Computed values

PBE run on Sr2FeRuO6 [I4/m] finished: cell volume V (20 atoms) = 245.8 Å³, volume per atom = 12.29 Å³
r²SCAN run on ZrNbCN [P3m1] finished: cell volume V = 46.65 Å³, number of atoms in the cell = 4
mBEEF run on V2TiSi2C5 [P3m1] finished: cell volume V (Z = 1) = 112.9 Å³
AM05 run on intermetallic WPt3In2 [P4/mmm] finished: cell volume V (Z = 1) = 98.58 Å³, volume per atom = 16.43 Å³
PET-OMat-S (machine-learned potential) run on Np (neptunium) [P4/nmm] finished: cell volume V (4 atoms) = 73.86 Å³
r²SCAN run on intermetallic CaZnPb [P63/mmc] finished: cell volume V (Z = 2) = 157.0 Å³
PBE run on Ta (tantalum) [Im-3m] finished: cell volume V (2 atoms) = 36.53 Å³
PBE run on Lu3AlO6 (lutetium aluminum oxide) [P21/c] finished: cell volume V (Z = 2) = 236.2 Å³